First-principles data

Cu₂GeSe₄ (I4̄2m, No. 121) was studied in r2SCAN+rVV10, where its unit cell volume equals 307.3 Å³, its number of atoms in the cell equals 14 and its volume per atom equals 21.95 Å³.

Sc₂Y₂La₂O₉ (C2/m, No. 12) was studied in PBE, where its unit cell volume (30 atoms) equals 422.7 Å³.